r2SCAN gives Na4Pu3WN8 (space group C2/m) a W atomic magnetic moment μ(W) of 0.11 μB.
r2SCAN gives Fe6NiRh5 (space group Immm) a Ni atomic magnetic moment μ(Ni) of 0.74 μB.
r2SCAN predicts that TlPb2OsO6 (space group P2_1/c, #14) has an Os atomic magnetic moment μ(Os) of 0.47 μB.
r2SCAN predicts that CrNp8S17 (space group C2/m, #12) has a Cr atomic magnetic moment μ(Cr) of 2.64 μB.
r2SCAN predicts that Ca2YNpO6 (space group R3) has a Np atomic magnetic moment μ(Np) of 1.83 μB.
r2SCAN predicts that Ti4Mn3Rh (space group Pmmm, #47) has a Rh atomic magnetic moment μ(Rh) of 0.09 μB.
r²SCAN+U+rVV10 predicts that Cs2CuMnI6 (space group I4/mmm, #139) has a Cu atomic magnetic moment μ(Cu) of -0.28 μB and a Mn atomic magnetic moment μ(Mn) of 4.45 μB.
r2SCAN gives Ca6Ga2O (space group P2_1/c, #14) a Ga atomic magnetic moment μ(Ga) of 0.19 μB.
r2SCAN gives K2Pu2F7 (space group Cmmm, #65) a Pu atomic magnetic moment μ(Pu) of 4.78 μB.
r²SCAN+rVV10 gives Rb2Mn2US6 (space group C2/m, #12) a Mn atomic magnetic moment μ(Mn) of 4.02 μB and a U atomic magnetic moment μ(U) of 1.42 μB.
r²SCAN+rVV10 predicts that KCeUS4 (space group Imma, #74) has a U atomic magnetic moment μ(U) of 1.94 μB.
r²SCAN+U gives SrCa7Mn7TiO21 (space group P1) a Ti atomic magnetic moment μ(Ti) of 0.04 μB.